Calculated properties

Ba₃Gd₂P₄S₁₆ (Pbcn) | vdW-DF3-opt2 | conventional cell volume 2454 Å³ | number of atoms in the cell 100 | volume per atom 24.54 Å³
Cd2AsCl (R-3m) | DFT-LDA | conventional cell volume (hexagonal axes) 268.1 Å³ | number of atoms in the cell 12
AgCu₂Ru₃ (P3m1) | MACE-MPA-0 (machine-learned potential) | conventional cell volume (6 atoms) 83.67 Å³ | volume per atom 13.94 Å³
Co₅TaTi₆ (Immm) | r²SCAN | conventional cell volume (24 atoms) 334.6 Å³
Al₂Nb₃W₃ (R32) | PET-OMAD-S (machine-learned potential) | conventional cell volume (hexagonal axes, Z = 3) 385.2 Å³
ZrS2 (P63/mmc) | rev-vdW-DF2 | conventional cell volume 133.5 Å³ | number of atoms in the cell 6
Ga₃N₆Sc₂Y (C2/m) | GGA-PBEsol | conventional cell volume (Z = 2) 270.1 Å³
Hf₃N₈Nb₅ (Amm2) | GGA-PBE | conventional cell volume (32 atoms) 357.6 Å³
C₄Hf₂NbTi (Pmm2) | r²SCAN | conventional cell volume (Z = 1) 92.76 Å³
ordered Cd₀.₇₅Hg₀.₂₅S₀.₂₅Te₀.₇₅ (P3m1) | DFT-LDA | conventional cell volume (8 atoms) 250.1 Å³
C16 NiZr₂ (I4/mcm) | HSE | conventional cell volume (12 atoms) 219.1 Å³
CsK3 (P4/mmm) | MACE-MPA-0 (machine-learned potential) | conventional cell volume (4 atoms) 334.5 Å³